## interface of InAs₀.₁₈₇₅P₀.₈₁₂₅ with In₀.₈₇₅Ga₀.₁₂₅As₀.₁₈₇₅P₀.₈₁₂₅, coherently strained to (001)-oriented InP
HSE06 + SOC results
band offset CBM(In₀.₈₇₅Ga₀.₁₂₅As₀.₁₈₇₅P₀.₈₁₂₅) − CBM(InAs₀.₁₈₇₅P₀.₈₁₂₅): 0.011 eV
band offset VBM(InAs₀.₁₈₇₅P₀.₈₁₂₅) − VBM(In₀.₈₇₅Ga₀.₁₂₅As₀.₁₈₇₅P₀.₈₁₂₅): 0.008 eV
calculated bandgap of InAs₀.₁₈₇₅P₀.₈₁₂₅: 1.166 eV
calculated bandgap of In₀.₈₇₅Ga₀.₁₂₅As₀.₁₈₇₅P₀.₈₁₂₅: 1.185 eV

## h-boron nitride in P6₃/mmc, hexagonal, substitutional As impurity at the N site (As_N)
DD-RSH-CAM results
remark: further charges may be stable
(+2/+1) double donor level below the conduction band: 5.87 eV
(+1/0) donor level above the valence band: 1.21 eV
(+1/0) donor level below the conduction band: 5.52 eV
(0/-1) acceptor level above the valence band: 5.80 eV
(0/-1) acceptor level below the conduction band: 0.93 eV

## orthorhombic Fe₂Pd₃Pt₂Ni in Amm2, orthorhombic, uniaxial strain ε = -1.5% along [010]
r²SCAN results
electronic density of states near the Fermi level (within about 0.2 eV): 0.805 states/eV per atom
spin polarization P close to the Fermi level: -53.09 %
largest single-site spin moment (m_max): 3.234 μB
uniaxial stress σ (positive in tension): -4.058 GPa

## trigonal BiSnSbO₆ in P3̄1c, trigonal
r²SCAN results
298 K rms displacement ⟨u_c²⟩^(1/2) of oxygen atoms: 0.089 angstrom
O RMS displacement ⊥ c at 298 K: 0.081 angstrom

## rhombohedral KCoF₆ in R3̄m, rhombohedral
r²SCAN+U results
principal EFG component Vzz at the K site: -0.085 ×10²¹ V/m²
quadrupole asymmetry parameter for potassium: 0.00
magnitude of the K quadrupole coupling constant: 0.124 MHz
highest NQR transition frequency for K: 0.062 MHz
principal EFG component Vzz at the Co site: -18.2 ×10²¹ V/m²
quadrupole asymmetry parameter for cobalt: 0.00

## HfTi3N4 in Cmmm
r²SCAN results
TCR at 300 K: 0.42 % per K
ρ(77 K): 2.2 μΩ-cm
electrical resistivity ρ at 300 K of a 8 nm wire oriented along the most favourable of the three axes: 26 μΩ-cm
current-weighted MFP at 300 K: 3.3 nm
Drude momentum relaxation time at 300 K: 4.5 fs
electronic thermal conductivity κe at 300 K estimated using the Wiedemann-Franz law: 33 W m⁻¹ K⁻¹

## orthorhombic Ca₄Pd₃Si in Pmm2, orthorhombic
r²SCAN results
partial DOS of Ca 3d states at EF per eV and Ca atom: 0.31
partial DOS of Pd 4d states at EF per eV and Pd atom: 0.13
partial DOS of Si 3p states at EF per eV and Si atom: 0.99

## rhombohedral Ni₂AuSn₄ in R3̄m, rhombohedral
r²SCAN results
average self-force constant of Ni: 108 N/m
average self-force constant of Au: 96 N/m
average self-force constant of Sn: 114 N/m